Simulation summary

Task: estimate the r2SCAN+rVV10 result for amorphous C:H (24 at.% H, 2.646 g/cc) (remark: a learned potential made the glass; the glass is under strong stress).
Answer: pressure 19.4 GPa

Task: estimate the r2SCAN result for K3H5P4O14 (C2/c).
Answer: E above hull 0.0 meV/atom, cohesive energy (E_coh) 4.65 eV/atom and crystal density 2.39 g/cm^3

Q: What does r2SCAN give for hexagonal yttrium palladium phosphide (YPdP) (P6_3/mmc, #194)?
A: The 4d orbital population per Y atom (occupied states) is 2.0, the occupied Y 4d band center relative to the Fermi level is -3.39 eV, the 4d orbital population per Pd atom (occupied states) is 9.3, the occupied Pd 4d band center relative to the Fermi level is -4.10 eV, the 3p orbital population per P atom (occupied states) is 3.9 and the occupied P 3p band center relative to the Fermi level is -3.97 eV.

Q: What does r2SCAN give for monoclinic Ca3Ga4Al7 intermetallic (C2/m, #12)?
A: The interband imaginary permittivity ε″ at 0.5 eV is 82, the interband imaginary permittivity ε″ at 0.75 eV is 65, the interband imaginary permittivity ε″ at 1 eV is 56, the interband imaginary permittivity ε″ at 1.25 eV is 44, the interband imaginary permittivity ε″ at 1.5 eV is 33 and the interband imaginary permittivity ε″ at 2 eV is 31.

Task: estimate the r2SCAN result for V5Te4 (C2/m).
Answer: shortest V–V bond length 2.65 Å and NN V–Te separation 2.79 Å

Task: estimate the HSE06 result for B19 WIr (Pmma) (+1.6% biaxial strain in the (001) plane, other dimensions held) (remark: without LO-TO splitting).
Answer: ω_max(Γ) 178 1/cm

Task: estimate the HSE06 result for monoclinic ordered Mg0.2Hg0.4Zn0.4Te (Cm, #8).
Answer: calculated widest DOS gap near the Fermi level EF 1.062 eV and calculated gap between the highest occupied and lowest unoccupied levels 1.062 eV

Task: estimate the HSE06 with spin–orbit coupling result for conduction-band electrons in fergusonite NbO4Y (C2/c, #15).
Answer: maximum power factor divided by relaxation time at 300 K 17 ×10¹⁰ W/(m K² s), maximum power factor divided by relaxation time at 600 K 37 ×10¹⁰ W/(m K² s) and maximum power factor divided by relaxation time at 900 K 43 ×10¹⁰ W/(m K² s)

Task: estimate the r2SCAN result for orthorhombic lanthanum manganese indium sulfide (La2MnInS5) (Cmc2_1, #36).
Answer: occupied In 5s band center relative to the Fermi level -4.78 eV, 5p orbital population per In atom (occupied states) 1.3, 3p orbital population per S atom (occupied states) 4.7 and occupied S 3p band center relative to the Fermi level -4.03 eV

Q: What does r2SCAN with spin–orbit coupling give for orthorhombic lithium chromium bromide (Li5CrBr8) (Cmmm, #65)?
A: The Cr orbital moment for magnetization along the b axis is 0.016 μ_B and the Cr orbital moment for magnetization along the c axis is 0.012 μ_B.

Task: estimate the HSE06 result for a neutral Se-on-Te antisite in Sn3TeSe3 (P21/m) (28-atom cell).
Answer: density of states N(E) averaged over approximately EF ± 0.4 eV 0.275 states/eV per atom

Task: estimate the r2SCAN+rVV10 with HSE06 band edges result for the Fm-3m SrO(100)/R-3 CaSnF6(11-20) interface.
Answer: VBO (SrO − CaSnF6) 6.38 eV and CBO (SrO − CaSnF6) 3.19 eV

Task: estimate the r2SCAN+U result for triclinic manganese vanadium oxide (MnV4O12) (P1, #1).
Answer: band gap pressure coefficient 14.3 meV/GPa, calculated dE_g/d ln V -1.26 eV, normalized volume derivative of the magnetic moment, (V/M)(dM/dV) 0.26 and K 87.7 GPa

Task: estimate the r2SCAN result for CoGa3 (P42/mnm).
Answer: vib. free energy (50 K) 30 meV/atom, vib. free energy (100 K) 26 meV/atom, vib. free energy (200 K) 5 meV/atom, vib. free energy (298 K) -26 meV/atom, vib. free energy (600 K) -165 meV/atom and vib. free energy (1000 K) -409 meV/atom

Q: What does r2SCAN give for SrZn2InAl (I4mm)?
A: The heat of formation is -0.30 eV/atom.

Task: estimate the r2SCAN result for tetragonal ordered SrZn2In0.5Ga1.5 (P-4m2, #115).
Answer: modulus of rigidity 36.5 GPa, Young's modulus E 90.3 GPa, Poisson's coefficient ν 0.24, crystal density 6.01 g/cm^3, K 56.9 GPa and elastic anisotropy index Aᵁ 0.23